First-principles data

r2SCAN with HSE06 band edges run on monoclinic Cu2SiS3 (Cc), N on S's site, site 4a at 0.39 0.08 0.14, in the growth that favours it most finished: formation energy (charge 0, Fermi level at VBM) = 2.39 eV, formation energy (charge -1, Fermi level at VBM) = 2.52 eV
r2SCAN+rVV10 with HSE06 band edges run on PdGeS3 (C2/m), interstitial Ge, in the growth that favours it most finished: formation energy (charge +2, Fermi level at VBM) = -0.09 eV
r2SCAN with HSE06 band edges run on CaAgSb (Pnma), interstitial H atom, in the growth that favours it most finished: formation energy (charge +1, Fermi level at VBM) = 1.76 eV, formation energy (charge 0, Fermi level at VBM) = 1.40 eV, formation energy (charge -1, Fermi level at VBM) = 1.41 eV
r2SCAN with HSE06 band edges run on CaAgP (P6̄2m), P self-interstitial, in the growth that favours it most (remark: further charges may be stable) finished: formation energy (charge 0, Fermi level at VBM) = 2.44 eV, formation energy (charge -1, Fermi level at VBM) = 2.46 eV
r2SCAN+rVV10 with HSE06 band edges run on Ba₂BiInSe₅ (Cmc2₁), La dopant on a Ba site, site 4a at 0 0.11 0, in the growth that favours it most finished: formation energy (charge +1, Fermi level at VBM) = -1.08 eV, formation energy (charge 0, Fermi level at VBM) = 0.69 eV
r2SCAN with HSE06 band edges run on olivine-type Mg₂GeS₄, Ge self-interstitial, in the growth that favours it most (remark: further charges may be stable) finished: formation energy (charge +4, Fermi level at VBM) = -2.10 eV, formation energy (charge +3, Fermi level at VBM) = -1.30 eV, formation energy (charge +2, Fermi level at VBM) = -0.96 eV, formation energy (charge +1, Fermi level at VBM) = 1.27 eV, formation energy (charge 0, Fermi level at VBM) = 3.39 eV
r2SCAN with HSE06 band edges run on CaAl2O4 (P21/c), Al on Ca's site, site 4e at 0.0 0.21 0.13, in the growth that favours it most finished: formation energy (charge +1, Fermi level at VBM) = -2.12 eV, formation energy (charge 0, Fermi level at VBM) = 3.27 eV, formation energy (charge -1, Fermi level at VBM) = 8.79 eV
r2SCAN with HSE06 band edges run on AgIn(SO4)2 (C2/m), interstitial Ag, in the growth that favours it most finished: formation energy (charge +1, Fermi level at VBM) = -0.73 eV, formation energy (charge -1, Fermi level at VBM) = 5.33 eV
r2SCAN+rVV10 with HSE06 band edges run on In7AlP8 (F-43m), P on In's site, site 4a at 0 0 0, in the growth that favours it most (remark: further charges may be stable) finished: formation energy (charge +2, Fermi level at VBM) = -0.33 eV, formation energy (charge +1, Fermi level at VBM) = 0.64 eV, formation energy (charge 0, Fermi level at VBM) = 1.87 eV
r2SCAN with HSE06 band edges run on Ag2CdO4 (I41/a), Eu on Cd's site, in equilibrium with the phases into which the crystal would decompose (remark: further charges may be stable) finished: formation energy (charge +1, Fermi level at VBM) = -1.94 eV
r2SCAN with HSE06 band edges run on BiVO4 (Pbcn), Sn on Bi's site, in the growth that favours it most finished: formation energy (charge -1, Fermi level at VBM) = 3.77 eV
r2SCAN+rVV10 with HSE06 band edges run on Ga₂AlSb₃ (I4̄m2), C dopant on a Sb site, site 4f at 0 0.5 0.58, in the growth that favours it most finished: formation energy (charge 0, Fermi level at VBM) = 2.66 eV, formation energy (charge -1, Fermi level at VBM) = 2.68 eV
r2SCAN+rVV10 with HSE06 band edges run on Cd₂Sn₂AsP₃ (C2), P on the As site, in the growth that favours it most finished: formation energy (charge +2, Fermi level at VBM) = 0.98 eV, formation energy (charge 0, Fermi level at VBM) = 0.01 eV
r2SCAN with HSE06 band edges run on LaAuO (P4/nmm), O vacancy, in the growth that favours it most (remark: The perfect crystal gains by a distortion that a defect or a carrier set off in another calculation, so it is probably unstable at 0 K, and these numbers are for the undistorted form; Its formation energy is below zero at every Fermi level, so either the crystal takes up this defect in bulk, or a competing phase that would limit it isn't listed) finished: formation energy (charge +2, Fermi level at VBM) = -0.85 eV, formation energy (charge +1, Fermi level at VBM) = -0.51 eV, formation energy (charge 0, Fermi level at VBM) = -0.14 eV
r2SCAN+rVV10 with HSE06 band edges run on Rb₃Tl₂I₅ (C2/m), interstitial H atom, in the growth that favours it most finished: formation energy (charge +1, Fermi level at VBM) = 0.68 eV, formation energy (charge 0, Fermi level at VBM) = 2.32 eV, formation energy (charge -1, Fermi level at VBM) = 4.11 eV
r2SCAN with HSE06 band edges run on Li₅TaO₅ (C2/m), F dopant on an O site, site 4i at 0.16 0 0.82, in the growth that favours it most (remark: further charges may be stable) finished: formation energy (charge +1, Fermi level at VBM) = -3.43 eV, formation energy (charge 0, Fermi level at VBM) = 1.05 eV
r2SCAN+rVV10 with HSE06 band edges run on LiMg₂InSe₄ (Pmn2₁), Mn dopant on a Mg site, in the growth that favours it most finished: formation energy (charge -1, Fermi level at VBM) = 3.54 eV
r2SCAN+rVV10 with HSE06 band edges run on Nb₂SiTe₄ (P2₁/c), interstitial H atom, in the growth that favours it most finished: formation energy (charge +1, Fermi level at VBM) = 1.31 eV, formation energy (charge 0, Fermi level at VBM) = 1.47 eV, formation energy (charge -1, Fermi level at VBM) = 1.98 eV
r2SCAN+rVV10 with HSE06 band edges run on CdAl₄Sb₄S (R3m), Sb vacancy, site 3a at 0 0 0.95, in the growth that favours it most (remark: further charges may be stable) finished: formation energy (charge +3, Fermi level at VBM) = 2.88 eV, formation energy (charge +2, Fermi level at VBM) = 3.01 eV, formation energy (charge +1, Fermi level at VBM) = 2.68 eV, formation energy (charge 0, Fermi level at VBM) = 3.34 eV, formation energy (charge -1, Fermi level at VBM) = 3.79 eV, formation energy (charge -2, Fermi level at VBM) = 5.34 eV
r2SCAN with HSE06 band edges run on CaZn₂As₂ (P3̄m1), Li dopant on a Ca site, in the growth that favours it most finished: formation energy (charge 0, Fermi level at VBM) = 0.28 eV, formation energy (charge -1, Fermi level at VBM) = 0.29 eV
r2SCAN+rVV10 with HSE06 band edges run on SrY2S4 (Cmcm), Cl on S's site, site 4c at 0 0.45 0.25, in the growth that favours it most finished: formation energy (charge +1, Fermi level at VBM) = -2.31 eV, formation energy (charge 0, Fermi level at VBM) = -0.09 eV
r2SCAN+rVV10 with HSE06 band edges run on MgHgZn₂Se₄ (I4̄2m), Zn on the Mg site, in the growth that favours it most finished: formation energy (charge +2, Fermi level at VBM) = 0.34 eV, formation energy (charge 0, Fermi level at VBM) = -0.06 eV
r2SCAN with HSE06 band edges run on CdGa₄P₄S (R3m), F dopant on a S site, in the growth that favours it most (remark: further charges may be stable) finished: formation energy (charge +1, Fermi level at VBM) = -0.34 eV, formation energy (charge 0, Fermi level at VBM) = 0.90 eV, formation energy (charge -1, Fermi level at VBM) = 2.06 eV
r2SCAN with HSE06 band edges run on FeAs₄ (C222₁), Se dopant on an As site, site 8c at 0.18 0.19 0.62, in the growth that favours it most finished: formation energy (charge +1, Fermi level at VBM) = -0.19 eV, formation energy (charge 0, Fermi level at VBM) = 1.21 eV
r2SCAN+rVV10 with HSE06 band edges run on Ca₃AsCl₃ (Pm3̄m), As vacancy, in the growth that favours it most (remark: further charges may be stable) finished: formation energy (charge +3, Fermi level at VBM) = -0.88 eV, formation energy (charge +2, Fermi level at VBM) = -1.77 eV, formation energy (charge +1, Fermi level at VBM) = -1.29 eV
r2SCAN with HSE06 band edges run on AuGeAs (C2), Au vacancy, in the growth that favours it most finished: formation energy (charge 0, Fermi level at VBM) = 2.14 eV, formation energy (charge -1, Fermi level at VBM) = 2.15 eV, formation energy (charge -2, Fermi level at VBM) = 2.84 eV, formation energy (charge -3, Fermi level at VBM) = 3.67 eV
r2SCAN with HSE06 band edges run on RbNdMo₂O₈ (Pbcn), O self-interstitial, in the growth that favours it most finished: formation energy (charge +2, Fermi level at VBM) = -0.20 eV, formation energy (charge +1, Fermi level at VBM) = 0.84 eV, formation energy (charge 0, Fermi level at VBM) = 2.26 eV, formation energy (charge -1, Fermi level at VBM) = 5.61 eV, formation energy (charge -2, Fermi level at VBM) = 8.43 eV
r2SCAN+rVV10 with HSE06 band edges run on CdZnTe2 (R3m), interstitial Cd, in the growth that favours it most (remark: further charges may be stable) finished: formation energy (charge +2, Fermi level at VBM) = -0.11 eV, formation energy (charge +1, Fermi level at VBM) = 1.19 eV, formation energy (charge 0, Fermi level at VBM) = 2.51 eV
r2SCAN with HSE06 band edges run on ε-Ag2V4O11 (C2/m), interstitial H, in equilibrium with the phases into which the crystal would decompose finished: formation energy (charge +1, Fermi level at VBM) = -1.22 eV, formation energy (charge 0, Fermi level at VBM) = 0.65 eV
r2SCAN with HSE06 band edges run on beta-WO₃ (Pbcn), F dopant on an O site, site 8d at 0.22 0.49 0.01, in the growth that favours it most (remark: further charges may be stable; Its formation energy is below zero at every Fermi level, so either the crystal takes up this defect in bulk, or a competing phase that would limit it isn't listed) finished: formation energy (charge +1, Fermi level at VBM) = -2.87 eV
r2SCAN with HSE06 band edges run on monoclinic ZrO2 (P21/c), Ag on Zr's site, in the growth that favours it most finished: formation energy (charge -1, Fermi level at VBM) = 5.34 eV, formation energy (charge -2, Fermi level at VBM) = 7.60 eV, formation energy (charge -3, Fermi level at VBM) = 10.54 eV
r2SCAN+rVV10 with HSE06 band edges run on BaYCuTe₃ (Cmcm), Mg dopant on a Cu site, in the growth that favours it most finished: formation energy (charge +1, Fermi level at VBM) = -0.19 eV, formation energy (charge 0, Fermi level at VBM) = 0.94 eV